Computed values

Within optB88-vdW, V2Nb3C2N3 (P3m1) is found to have a DOS near EF (about ±0.4 eV) of 0.517 states/eV per atom.
Within MS-B86bl, neutral V_Pt (site 4 of 4) in CuPt8Y3 (P1) (36-atom cell) is found to have a DOS near EF (about ±0.4 eV) of 0.592 states/eV per atom.
Mo2Sr3Se7 (I4/mmm) was studied in GAM, where its DOS near EF (about ±0.4 eV) equals 0.642 states/eV per atom, its spin polarisation of the electronic states near the Fermi level equals 62.85 % and its max. atomic spin moment ms equals 2.059 μB.
Within r²SCAN, Cu2SiTe3 (Cm) (Imm2 order) is found to have a DOS near EF (about ±0.4 eV) of 0.152 states/eV per atom and a total-energy difference E − E(ordered Cc) of 2.562 meV per atom.
W4Ta3 (I4/mmm) was studied in HISS, where its DOS near EF (about ±0.4 eV) equals 0.516 states/eV per atom.
Within r²SCAN, Pd9Fe7 (I4/mmm) (+1% biaxial strain in the (110) plane) (remark: not the ground state) is found to have a DOS near EF (about ±0.4 eV) of 0.946 states/eV per atom, a spin polarisation of the electronic states near the Fermi level of -17.42 %, a max. atomic spin moment ms of 3.442 μB, a strain energy of 2.193 meV per atom and a mean in-plane normal stress in the tension-positive convention of 2.517 GPa.
Within r²SCAN, Ba6Na16N (Im-3m) is found to have a DOS near EF (about ±0.4 eV) of 0.743 states/eV per atom.
Within GGA-PBEsol, Bi4Cd4Sr3BaS2 (Amm2) (remark: doubtful) is found to have a DOS near EF (about ±0.4 eV) of 0.354 states/eV per atom.